Cs2SbAs2 (Fmmm, No. 69) was studied in r²SCAN+rVV10, where its distance to the convex hull equals 16 meV per atom, its cohesive energy equals 2.65 eV atom⁻¹, its density equals 4.28 g/cm³ and its formation energy per atom including spin-orbit coupling equals -0.553 eV atom⁻¹.

Li4Cr2Sn3V3O16 (P1, No. 1) was studied in r²SCAN+U, where its distance to the convex hull equals 72 meV per atom, its density equals 4.98 g/cm³ and its formation energy per atom including spin-orbit coupling equals -2.230 eV atom⁻¹.

Within r²SCAN+rVV10, C11H8O3 (P-1, No. 2) is found to have a distance to the convex hull of 250 meV per atom, a cohesive energy of 5.31 eV atom⁻¹ and a density of 1.57 g/cm³.

Within r²SCAN, Rb3AuF7 (P4/mbm, No. 127) is found to have a distance to the convex hull of 23 meV per atom, a cohesive energy of 3.27 eV atom⁻¹, a density of 4.83 g/cm³ and a formation energy per atom including spin-orbit coupling of -2.208 eV atom⁻¹.